At the r2SCAN+U+rVV10 level, orthorhombic VMnCuO4 (space group Cmcm) shows a unit-cell volume of 319.8 Å³ and a number of formula units Z of 4. At the r2SCAN meta-GGA level, CaYZn (space group I4mm) shows a unit-cell volume of 169.5 Å³ and a number of formula units Z of 2. According to DFT (PBEsol), Mg3CdO4 (space group Cmmm) has a unit-cell volume of 165.8 Å³, a number of formula units Z of 2 and a volume per atom of 10.36 Å³. According to MACE-MPA-0 (machine-learned potential), Lu4Y2O9 (space group R3) has a unit-cell volume (hexagonal axes) of 588.6 Å³, a number of atoms in the cell of 45 and a volume per atom of 13.08 Å³. At the r2SCAN meta-GGA level, tetragonal AlCoIrTi (space group P4mm) shows a unit-cell volume (Z = 1) of 53.03 Å³. At the r2SCAN meta-GGA level, rhombohedral Sn4SSe3 (space group R-3m) shows a unit-cell volume (hexagonal axes) of 637.3 Å³ and a number of formula units Z of 3. According to HSE06 hybrid DFT, orthorhombic AlAg4Ti (space group Cmmm) has a unit-cell volume (12 atoms) of 199.8 Å³. According to EAM (force field), orthorhombic nickel trialuminide (space group Pmmm) has a unit-cell volume of 55.48 Å³, a number of formula units Z of 1 and a volume per atom of 13.87 Å³. According to SCAN, beta-HgS (space group F-43m) has a unit-cell volume (8 atoms) of 206.6 Å³. At the DFT (PBEsol) level, trigonal Ga2Pd2ScLa (space group P-3m1) shows a unit-cell volume (6 atoms) of 116.3 Å³ and a volume per atom of 19.39 Å³. At the vdW-DF2 level, rock salt cesium fluoride shows a unit-cell volume (8 atoms) of 230.1 Å³ and a volume per atom of 28.76 Å³. At the r2SCAN meta-GGA level, trigonal BiInAu2Sn (space group P3m1) shows a unit-cell volume of 281.8 Å³, a number of formula units Z of 2 and a volume per atom of 28.18 Å³. At the r2SCAN meta-GGA level, tetragonal Sn3Ni4La2Sb (space group P-4m2) shows a unit-cell volume of 203.4 Å³ and a number of atoms in the cell of 10. According to DFT (PBEsol), tetragonal W4NbTa3 (space group P4/mmm) has a unit-cell volume of 132.0 Å³ and a number of formula units Z of 1. At the PET-OMAD-S+D3(BJ) (machine-learned potential) level, Si3GeO8 (space group P-4) shows a unit-cell volume of 174.7 Å³ and a number of formula units Z of 1. According to r2SCAN meta-GGA, monoclinic ZnHg2CdS4 (space group Cm) has a unit-cell volume of 385.3 Å³ and a number of formula units Z of 2. According to DFT (PBEsol), CoIr2Si4 (space group C2/m) has a unit-cell volume (Z = 2) of 189.5 Å³ and a volume per atom of 13.54 Å³. According to DFT (PBEsol), Cu7Al (space group P-6m2) has a unit-cell volume (8 atoms) of 93.15 Å³ and a volume per atom of 11.64 Å³. According to r2SCAN+rVV10, orthorhombic YKGeO4 (space group Pnma) has a unit-cell volume (Z = 4) of 422.5 Å³. At the WC level, SnSi3 (space group P3m1) shows a unit-cell volume (4 atoms) of 93.12 Å³. At the PET-OMat-S (machine-learned potential) level, CoPtCu10 (space group C2/m) shows a unit-cell volume (Z = 2) of 290.8 Å³ and a volume per atom of 12.12 Å³. At the DFT (PBEsol) level, monoclinic Al2Mg2Ba (space group Cm) shows a unit-cell volume of 538.4 Å³ and a number of formula units Z of 4. At the DFT (PBE) level, Rh (space group Fm-3m) shows a unit-cell volume of 56.61 Å³ and a number of atoms in the cell of 4. According to DFT (PBE), cubic NiLi6Cl8 (space group Fm-3m) has a unit-cell volume (60 atoms) of 1081 Å³.